r2SCAN predicts that MnGa2 (space group P4/mmm) has a unscreened plasma energy of free electrons of 4.11 eV, a least unscreened plasma energy over polarisations of 4.01 eV, a lowest plasmon of 15.10 eV, a sunlight absorbed by an opaque piece of 52 %, a daylight through a 10 nm film of 27 % and a width of hyperbolic range of 0.00 eV. r2SCAN gives orthorhombic OsTe2 (space group Pnnm) a highest phonon frequency of 237 cm-1, a highest longitudinal phonon frequency at gamma of 237 cm-1, a mean phonon frequency of 157 cm-1, a Debye temperature of the mean phonon frequency of 302 K, a widest phonon gap of 0 cm-1 and a zero point energy of 29.3 meV/atom. r2SCAN+rVV10 predicts that tetragonal SrNbP (space group P4/nmm) has a states at the Fermi level per eV per atom of its element (Sr 4d) of 0.27, a states at the Fermi level per eV per atom of its element (Nb 4d) of 0.30 and a states at the Fermi level per eV per atom of its element (P 3p) of 0.026. PBEsol gives Zn2CdTeO6 (space group R3) an energy of formation of -1.26 eV per atom. r2SCAN gives Y2Ge2O7 (space group C2/m) a hydrostatic bulk modulus of 127 GPa. r2SCAN gives ScTaFe4 (space group P-6m2) a density of 8.90 g/cm³, an energy above competing phases of 13 meV/atom, a cohesive energy of 5.23 eV/atom and a states at Fermi level of 0.53 per eV per atom. r2SCAN with spin–orbit coupling predicts that holes in CrB-type VB (space group Cmcm) (remark: The undoped crystal's own electrons and holes change the coefficient by 10 μV/K or more up to 10²¹ per cm³ at 300 K, up to 10²¹ at 600 K and up to 10²¹ at 900 K, and the second set's often at heavier doping and lower temperature too. Those values, of which some even have their sign reversed, hang on the overlap, and on giving electrons and holes the same relaxation time. r2SCAN can close a real gap. HSE06 gives these bands no gap) has a Seebeck coefficient at 900 K (doping 1e+18 per cm³) of -38 μV/K, a Seebeck coefficient at 900 K (doping 1e+19 per cm³) of -38 μV/K, a Seebeck coefficient at 900 K (doping 1e+20 per cm³) of -38 μV/K and a Seebeck coefficient at 900 K (doping 1e+21 per cm³) of -38 μV/K. HSE06 predicts that rhombohedral CdZn6S7 (space group R3m) has a calculated smallest direct gap of 2.764 eV. r2SCAN+rVV10 predicts that monoclinic CsTl2TeSe (space group P2_1/m) has a states at the Fermi level per eV per atom of its element (Tl 6s) of 0.10, a states at the Fermi level per eV per atom of its element (Tl 6p) of 0.042, a states at the Fermi level per eV per atom of its element (Te 5s) of 0.014, a states at the Fermi level per eV per atom of its element (Te 5p) of 0.32 and a states at the Fermi level per eV per atom of its element (Se 4p) of 0.12. r2SCAN+rVV10 predicts that cubic Ca12Bi4N3S (space group Im-3m) has an energy of formation of -1.29 eV per atom. r2SCAN predicts that Pt5CdAs (space group P4/mmm) has a bulk modulus of 205 GPa. r2SCAN with spin–orbit coupling predicts that tetragonal CrRuIr2 (space group P4/mmm) has an orbital moments (spins along c, Cr) of 0.008 μB and an orbital moments (spins along a, Cr) of 0.035 μB. r2SCAN gives tetragonal BeCdSi2As4 (space group I-4) a largest shear thickness coupling k2 of 0.2 %, a largest clamped film e31f of 0.14 C/m² and a largest harvesting figure of 0.2 GPa. HSE06 gives cubic Ba2CuPoO6 (space group Fm-3m) a calculated band gap of 0.00 eV. r2SCAN with HSE06 band edges predicts that a Li_Zn center in petedunnite (CaZnSi2O6) (remark: further charges may be stable) has a unpaired electrons (charge 0) of 1 and a unpaired electrons (charge -1) of 0.00. vdW-DF gives trigonal RbSnAs (space group P3m1) a volume of 36.9 Å³ per atom. r2SCAN+rVV10 predicts that rhombohedral Ba2NiPt (space group R3m) has a mean Bader basin volume (Ba) of 43.4 Å³, a mean Bader basin volume (Ni) of 18.8 Å³ and a mean Bader basin volume (Pt) of 29.1 Å³. r2SCAN gives NiAs-type TiSe a highest mode slope of 3.4 cm-1/GPa, a highest mode Gruneisen parameter of 0.89, a least Gruneisen parameter of modes from 50 cm-1 of 0.89 and a bulk modulus of 73 GPa. HISS predicts that a rhombohedral Rh2NiAl4(0001) slab (space group R-3m) (13.3-Å-thick slab) has a calculated band gap of 0.00 eV. r2SCAN gives rhombohedral Pb3Si5Ge8 (space group R3m) a density of states within about 0.4 eV of the Fermi level of 0.127 states/eV per atom. r2SCAN+rVV10 predicts that triclinic C12H10Cu3N36O2 (space group P-1) has an elastic constant (C44) of 32.5 GPa, an elastic constant (C55) of 17.8 GPa, an elastic constant (C66) of 10.1 GPa, an elastic constant (C14) of -0.3 GPa, an elastic constant (C15) of 2.3 GPa and an elastic constant (C16) of -2.5 GPa. r2SCAN predicts that MnPd5Bi (space group P4/mmm) has an elastic constant (C11) of 174 GPa, an elastic constant (C12) of 105 GPa, an elastic constant (C13) of 121 GPa, an elastic constant (C33) of 177 GPa, an elastic constant (C44) of 63.9 GPa and an elastic constant (C66) of 64.5 GPa. GW (G0W0@r2SCAN) gives monoclinic TbCl2F (space group C2/c) (remark: 4f levels left out) a calculated band gap of 8.07 eV. r2SCAN+U gives monoclinic CaPuGe2O7 (space group C2) a quadrupole coupling size (Ge) of 26.0 MHz and a highest NQR line (Ge) of 4.30 MHz.